- BaF7FeNi (space group Cc): r2SCAN+U and HSE06 static k value 9
- Na3In2GaO6 (space group P-31m), +1% uniaxial strain along [0001]: r2SCAN static k value 12
- calcium orthogermanate (Ca2GeO4) (space group Pnma): r2SCANh static k value 8
- phospham (PN2H) (space group P2/c): r2SCAN static k value 9
- As4CoF18 (space group P21/c): r2SCAN+U+rVV10 and HSE06 static k value 5
- aluminum vanadate (AlVO4) (space group C2/m): PBEsol static k value 22
- wilhelmkleinite (As2Fe2H2O10Zn): r2SCAN+U and HSE06 static k value 10
- AuO6Sm3 (space group P-1): r2SCAN static k value 17